Calculated properties

Calculations on GeO6Si2 (space group C2) with DFT (LDA) yield a unit cell volume (18 atoms) of 217.8 Å³ and a volume per atom of 12.10 Å³. With DFT-r2SCAN, we obtain for CaGa6Zn2 (space group P4/mmm) a unit cell volume of 165.8 Å³, a number of formula units Z of 1 and a volume per atom of 18.42 Å³. Calculations on NiPt2 (space group I4/mmm) with SevenNet-l3i5 (machine-learned potential) yield a unit cell volume (Z = 2) of 82.30 Å³. Calculations on Ga2InP2Sb (space group P3m1) with DFT-PBEsol yield a unit cell volume of 146.9 Å³ and a number of atoms in the cell of 6. Calculations on Al6SnZr (space group Amm2) with PET-OMat-S (machine-learned potential) yield a unit cell volume (16 atoms) of 296.3 Å³. With HISS, we obtain for AgCuGeHgSe3Te (space group P1) a unit cell volume of 207.5 Å³ and a number of atoms in the cell of 8. With DFT-PBEsol, we obtain for rock-salt HfC (space group Fm-3m) a unit cell volume of 97.94 Å³, a number of formula units Z of 4 and a volume per atom of 12.24 Å³. Calculations on BInN3Sc (space group P-3m1) with DFT-PBE yield a unit cell volume of 157.8 Å³ and a number of formula units Z of 2.